Computed values

r2SCAN+rVV10 run on Tl(0001) on BeO(10−10) (wurtzite structure) (remark: this method failed a lab check: a work of adhesion's change between two substrates) finished: interfacial cleavage energy = 0.40 J m⁻², W_adh (upper limit 2 × metal surface energy) = 0.40 J m⁻², contact angle = 99 degrees
r2SCAN+rVV10 run on MgO(100) on top of ScNiSb(110) finished: work of separation (WoS) = 0.822 J m⁻², minimum distance across the interface d_min = 2.25 Å, interface dipole potential = -1.85 eV
r2SCAN+rVV10 run on Ag2SeO4(011) on top of CaB2O4(001) finished: work of separation (WoS) = 0.48 J m⁻², minimum distance across the interface d_min = 2.29 Å, interface dipole potential = -0.04 eV
r2SCAN+rVV10 run on monoclinic HfO2(11-1) on top of AgCd2GaS4(100), fit 2 finished: work of separation (WoS) = 0.771 J m⁻², minimum distance across the interface d_min = 1.86 Å, interface dipole potential = -0.700 eV
r2SCAN+rVV10 run on ThN(100) on top of Cu2ZnGeSe4(001) (remark: this method failed a lab check: work of separation) finished: work of separation (WoS) = 1.94 J m⁻²
r2SCAN+rVV10 run on TiAl(101)–N-terminated Ta2N(−12−11) interface (remark: this method failed its lab check) finished: interfacial cleavage energy = 3.57 J m⁻², W_adh (upper limit 2 × metal surface energy) = 3.57 J m⁻², contact angle = 42 degrees
r2SCAN+rVV10 run on Pnma K2SO4(100) on P63mc GaN(11-20) finished: work of separation (WoS) = 0.551 J m⁻², minimum distance across the interface d_min = 1.96 Å, interface dipole potential = -1.74 eV
r2SCAN+rVV10 run on Fddd RuAl2(001) on C2/c Y2SiO5(11-1) finished: work of separation (WoS) = 1.21 J m⁻², minimum distance across the interface d_min = 1.84 Å, interface dipole potential = 1.70 eV
r2SCAN+rVV10 run on TlBiTe2(10-14) on top of Sr2PdO3(001) finished: work of separation (WoS) = 0.53 J m⁻², minimum distance across the interface d_min = 2.25 Å, interface dipole potential = 1.52 eV
r2SCAN+rVV10 run on SiC(110) (F-43m) on top of cubic CdSe(110) finished: work of separation (WoS) = 1.34 J m⁻², minimum distance across the interface d_min = 2.23 Å, interface dipole potential = 0.51 eV
r2SCAN+rVV10 run on ScPd3(110) on top of Gd2O3(110) (remark: this method failed a lab check: work of separation) finished: work of separation (WoS) = 2.34 J m⁻²
r2SCAN+rVV10 run on Fm-3m Ag(111) on Cmce BaB2Se6(001) (remark: this method failed a lab check: work of separation) finished: work of separation (WoS) = 0.632 J m⁻²
r2SCAN+rVV10 run on P-3m1 Nd2O2Se(0001) on P4/nmm LaOF(101) finished: work of separation (WoS) = 2.00 J m⁻², minimum distance across the interface d_min = 2.29 Å, interface dipole potential = -0.0690 eV
r2SCAN+rVV10 run on Ge2ON2(110) on top of GaAs(110) finished: work of separation (WoS) = 0.812 J m⁻², minimum distance across the interface d_min = 1.91 Å, interface dipole potential = 0.174 eV
r2SCAN+rVV10 run on Ag(111) on SiO2(100) (rutile structure) (remark: this method failed a lab check: a work of adhesion's change between two substrates) finished: interfacial cleavage energy = 0.37 J m⁻², W_adh (upper limit 2 × metal surface energy) = 0.37 J m⁻², contact angle = 134 degrees [experimental value: Ag on SiO2: work of adhesion = 0.174 J/m² (1373 K, liquid metal, in He-5%H2, sessile drop)]
r2SCAN+rVV10 run on CdF2(110) on top of La2Si2O7(011) finished: work of separation (WoS) = 1.58 J m⁻², minimum distance across the interface d_min = 2.16 Å, interface dipole potential = 1.79 eV
r2SCAN+rVV10 run on SrSe(100) on top of BiSe2(100) finished: work of separation (WoS) = 0.427 J m⁻², minimum distance across the interface d_min = 2.89 Å, interface dipole potential = -0.977 eV
r2SCAN+rVV10 run on I4/mmm MoSi2(001) on P21/c HfO2(10-1) (remark: this method failed a lab check: work of separation) finished: work of separation (WoS) = 1.52 J m⁻²
r2SCAN+rVV10 run on ZnSiN2(100) on top of Ca2Sn(101) finished: work of separation (WoS) = 2.04 J m⁻², minimum distance across the interface d_min = 2.29 Å, interface dipole potential = 1.47 eV
r2SCAN+rVV10 run on NaYS2(10-14) on top of PbZrO3(100) finished: work of separation (WoS) = 0.73 J m⁻², minimum distance across the interface d_min = 2.15 Å, interface dipole potential = -0.16 eV
r2SCAN+rVV10 run on Ba3MgNb2O9(11-20) on top of InP(110) finished: work of separation (WoS) = 0.971 J m⁻², minimum distance across the interface d_min = 2.18 Å, interface dipole potential = -1.31 eV
r2SCAN+rVV10 run on P-3m1 MgI2(0001) on P-31m SrSb2O6(10-11) finished: work of separation (WoS) = 0.244 J m⁻², minimum distance across the interface d_min = 3.26 Å, interface dipole potential = -0.331 eV
r2SCAN+rVV10 run on As2O5(100) on top of Mg3NF3(100) finished: work of separation (WoS) = 1.38 J m⁻², minimum distance across the interface d_min = 1.59 Å, interface dipole potential = 1.06 eV
r2SCAN+rVV10 run on AlSb(110) on top of BaPdS2(110) finished: work of separation (WoS) = 0.62 J m⁻², minimum distance across the interface d_min = 2.36 Å, interface dipole potential = 1.97 eV